We ran LDA on orthorhombic Ca2SnSe2S in Imm2 (remark: without LO-TO splitting) and found that its highest-frequency Γ mode without LO–TO splitting is 226 1/cm.
When HgCd3Zn2Te2Se4 in P-4m2 is calculated with G0W0@r²SCAN (with r²SCAN's spin-orbit coupling added), the calculated direct QP gap minus fundamental QP gap (G_0W_0, SOC included) is 0.00 eV.
When tetragonal Mg30FeAlO32 in P4/mmm is calculated with HSE06, the magnitude of the largest Fe magnetic moment within atomic spheres is 2.68 μ_B.
When Sr2IrZn in R3m is calculated with r²SCAN+rVV10+SOC, the average volume per atom is 32 Å3/atom.
We ran r²SCAN+U shifted to the HSE06 gap on olivine Co2SiO4 and found that its refractive index for 589 nm light polarised parallel to the a-axis is 1.84, its refractive index along the b axis at 589 nm is 1.86 and its refractive index at 589 nm for light polarized along c is 1.87. In the lab, Co2SiO4 (beta (modified spinel), Imma) shows a refractive index of 1.91 (at 589 nm, least principal value) and a refractive index of 1.95 (at 589 nm, greatest principal value).
We ran r2SCAN on hexagonal CaPd5 in P6/mmm and found that its electron–phonon coupling constant λ is 0.44, its proportion of the total e-ph coupling strength λ carried by the three lowest-lying branches is 40 %, its superconducting critical temperature Tc is 0.35 K, its anisotropic Tc is 0.45 K, its Tc (McMillan) is 0.40 K and its superconducting transition temperature from the Allen–Dynes formula is 0.41 K.
We ran r2SCAN on rhombohedral V5Co8 in R-3m (remark: doubtful) and found that its aggregate shear-wave velocity VS is 3.405 km/s and its Debye temperature ΘD from the average sound velocity is 494.2 K.
We ran r2SCAN on monoclinic RhAs2O6 in C2/m and found that its d ln μ/d ln V of the magnetic moment μ is 0.27 and its inverse volume compressibility is 160 GPa.